Hf3Ge in P42/n, (001) surface, ending in Hf (out of HfGe) over Ge (out of HfGe), Hf, 2 Hf, Hf, HfGe and HfGe by r²SCAN => γ_surf 2.00 J/m2